Q: What does r2SCAN+rVV10, harmonic, at constant volume give for scheelite-type CaO$_{4}$Se?
A: The molar heat capacity at constant volume at 298 K (harmonic, r²SCAN) is 108.6 J/(mol K).

Task: estimate the r2SCAN result for the yttrium tantalum oxide YTa$_{7}$O$_{19}$ (P$\bar{6}$c2).
Answer: V(300 K) 12.42 Å³ per atom, density at 300 K 8.21 g cm⁻³, static bulk modulus B$_{0}$ 202 GPa, B(0 K) 199 GPa, B(300 K) 197 GPa and heat capacity C$_{p}$ at 300 K 508 J/(mol K)